DFT results

formula, symmetry, theory, average hole effective mass (HSE06) [m_e]
Cu2GaBSe4, I-4, "HSE06 with spin-orbit coupling where it matters, averaged at 300 K, over all directions", 0.67
InS, Pnnm, "HSE06 with spin-orbit coupling where it matters, averaged at 300 K, over all directions", 0.58
NaLiCa4Sb2O2, Pmm2, "HSE06 with spin-orbit coupling where it matters, averaged at 300 K, over all directions", 0.29
In2BrCl, Pmc21, "HSE06 with spin-orbit coupling where it matters, averaged at 300 K", 0.55
Zn2BeO3, Imm2, "HSE06 with spin-orbit coupling where it matters, averaged at 300 K, over all directions", 1.20